{"formula": "LaPtO₃", "sg": "Pbcm", "case": "(110) facet, terminated by 2 O over La, from the bulk band edges", "xc": "hybrid DFT (HSE06)", "surface electron affinity [eV]": 4.25}
{"formula": "Sr₇Re₄O₁₉", "sg": "C2/m", "xc": "DFT (r2SCAN)", "bulk modulus [GPa]": 116}
{"formula": "Zr2InN", "sg": "P63/mmc", "case": "+1.5% uniaxial strain along [0001]", "xc": "WC", "calculated band gap [eV]": 0.00}
{"formula": "CaZnNiF6", "sg": "P42nm", "xc": "r²SCAN+U and HSE06", "remark": "signs depend on the cell's orientation", "piezoelectric strain coefficient (d15) [pC/N]": 0.6, "piezoelectric strain coefficient (d31) [pC/N]": 0.0, "piezoelectric strain coefficient (d33) [pC/N]": 0.0}